Simulation summary

## CsRbNa4Cu2S4 (space group Cmmm)
r²SCAN results
V/N: 27.4 Å3/atom

## Ge3Si11 (space group R3m)
PET-OMat-S (machine-learned potential) results
remark: without LO-TO splitting
highest phonon wavenumber at q = 0 (without LO–TO splitting): 490 cm⁻¹

## Sr5Al2Bi (space group I4/mcm)
r²SCAN results
d ln M/d ln V: -0.02
bulk modulus of elasticity: 25.6 GPa

## Sb₂Te₂S (space group R-3m)
vdW-DF3-opt2 results
density ρ: 5.95 g cm⁻³
decomposition energy ΔE_d (compound minus competing phases): -7 meV per atom

## Zn₂GeSiP₄ (space group I-4), self-trapped hole (STH)
r²SCAN results
remark: no self-trapped carrier was found
energy gain upon self-trapping: 0.00 eV

## LiRaLaTeO6 (space group F-43m)
r²SCAN results
formation energy relative to the convex hull: 49 meV per atom
cohesive energy of the solid: 5.05 eV/atom
density ρ: 7.47 g cm⁻³
formation enthalpy with spin-orbit coupling: -2.413 eV/atom

## HoCo2Si2 (space group I4/mmm)
r²SCAN results
ε_2 at 0.5 eV excluding the intraband (Drude) term: 47
ε_2 at 0.75 eV excluding the intraband (Drude) term: 47
ε_2 at 1 eV excluding the intraband (Drude) term: 28
ε_2 at 1.25 eV excluding the intraband (Drude) term: 22
ε_2 at 1.5 eV excluding the intraband (Drude) term: 18
ε_2 at 2 eV excluding the intraband (Drude) term: 14

## Fm-3m ScN(100) on P-3m1 PtS2(0001)
r2SCAN+rVV10 with HSE06 band edges results
band offset VBM(ScN) − VBM(PtS₂): 0.878 eV
band offset CBM(ScN) − CBM(PtS₂): 0.601 eV

## PtPd₆Cu (space group P4/mmm), substitutional Ag on the Cu site (Ag_Cu), substitution level 1/4
HSE06 results
electronic density of states near the Fermi level (within about 0.4 eV): 1.060 states/eV per atom

## YMgCuGa (space group F-43m)
r²SCAN results
plasma frequency ω_p: 5.45 eV
v_F,rms: 8.37 ×10⁵ m/s
ρλ: 14.0 ×10⁻¹⁶ Ω m²

## Rb₄CuPu₃O₁₂ (space group P1)
r2SCAN+U results
Bader partial charge averaged over Rb sites: 0.86 e
Bader partial charge averaged over Cu sites: 0.79 e
Bader partial charge averaged over Pu sites: 2.70 e
Bader partial charge averaged over O sites: -1.03 e

## PdAuCuSn₂ (space group P3m1)
PET-MAD-S 1.6 (machine-learned potential) results
c44: 15.20 GPa
Hill-averaged Poisson ratio: 0.406
polycrystalline longitudinal sound velocity: 3.360 km/s
v_t (polycrystal): 1.336 km/s
elastic-constant Debye temperature T_D: 169.1 K

## Sr₂Rh₄AgSn₃ (space group P-4m2)
r²SCAN results
number of electrons in occupied 5p states per Sn atom: 2.8
centroid of the occupied Sn 5p PDOS (E_F = 0): -3.01 eV

## Zr₂CoNiSb₂ (space group I-42d)
r²SCAN results
elastic modulus c11: 265 GPa
elastic modulus c12: 77.0 GPa
elastic modulus c13: 76.3 GPa
elastic modulus c33: 267 GPa
elastic modulus c44: 65.3 GPa
elastic modulus c66: 66.2 GPa

## Ba3NiIr2O9 (space group P63/mmc)
r2SCAN+U results
Ni local moment: 1.74 μB
Ir local moment: 0.82 μB

## GaAl3Sb4 (space group P-43m), Al migration by the vacancy mechanism, charge: 3, path: the easiest
r2SCAN+rVV10 on a learned potential's paths results
migration energy: 1.71 eV

## CsLaIn₂Cl₆ (space group R3)
r2SCAN+rVV10 results
V/N: 34.1 Å3/atom

## SrIn₂CrBr₆ (space group P-1)
r2SCAN+U+rVV10 results
Cr local moment: 3.56 μB

## KNa₂BN₂ (space group I4/mmm)
r²SCAN results
calculated lowest direct bandgap: 2.83 eV

## Rb₃V₅O₁₄ (space group P31m)
r²SCAN results
remark: signs depend on the cell's orientation
linear electro-optic coefficient r51: 14.7 pm/V
linear electro-optic coefficient r13: 3.81 pm/V
linear electro-optic coefficient r11: -2.35 pm/V
linear electro-optic coefficient r33: -1.45 pm/V

## Ni2AgAl3 (space group P4/mmm), (110) surface, 8.1 Å film
GGA-PBEsol results
γ_surf: 1.53 J/m2

## MgHg₂S₃ (space group Imm2), CB electrons
HSE06 with spin–orbit coupling results
Seebeck coefficient at 900 K and a carrier concentration of 1e+18 cm⁻³: -408 μV/K
Seebeck coefficient at 900 K and a carrier concentration of 1e+19 cm⁻³: -218 μV/K
Seebeck coefficient at 900 K and a carrier concentration of 1e+20 cm⁻³: -79 μV/K

## rhombohedral MoS₂(0001)/ZnSnF₆(01-12) interface
r2SCAN+rVV10 with HSE06 band edges results
band offset VBM(MoS₂) − VBM(ZnSnF₆): 5.95 eV
band offset CBM(MoS₂) − CBM(ZnSnF₆): 1.03 eV

## Zr2Co2In (space group P4/mbm)
r2SCAN+DMFT at 600 K with a fixed double counting, paramagnetic results
PM-state E_gap (DMFT): 0.0 eV
mass renormalisation factor within DMFT: 1.35
DMFT Sommerfeld coefficient per mole of formula units: 16.0 mJ/(mol K²)
largest unscreened (instantaneous) local moment along one axis within DMFT: 1.43 μB
largest long-time local moment (z component, paramagnetic DMFT): 0.30 μB

## double perovskite Ca₃WO₆, Ca 2p3/2 photoelectron line
HSE06 results
binding energy relative to the valence band maximum: 342.48 eV

## NaBa₂ReN₄ (space group P2₁/m)
r²SCAN results
E(VB) − E(VB−1): 0.00 eV

## LaPd10Cu2 (space group Fmmm)
r²SCAN results
number of electrons in occupied 3d states per Cu atom: 9.7
centroid of the occupied Cu 3d PDOS (E_F = 0): -2.26 eV

## WTaGe₂Si₂ (space group Amm2)
r2SCAN+SOC results
electronic density of states near the Fermi level (within about 0.2 eV): 0.236 states/eV per atom

## Y₂InN₃ (space group Immm)
HSE06 with spin-orbit coupling where it matters, averaged at 300 K, over all directions results
⟨m_h*⟩ (HSE06): 0.64 m₀

## CaMg₂La (space group Fm-3m)
LDA (VWN) results
electronic density of states near the Fermi level (within about 0.2 eV): 1.032 states/eV per atom
Fermi velocity averaged over the Fermi surface: 3.202 10⁵ m/s

## Ti₄SiN₃ (space group P6₃/mmc), at T = 300 K
r²SCAN results
median phonon mean free path for heat conduction: 39 nm
median group speed of heat-conducting phonon modes: 4.2 km/s
median phonon lifetime (heat-carrying modes): 9.3 ps

## Na₂CeMnSe₄ (space group P2/m)
r²SCAN results
minimum Mn–Se interatomic distance: 2.76 Å
minimum Ce–Se interatomic distance: 2.82 Å
minimum Na–Se interatomic distance: 2.97 Å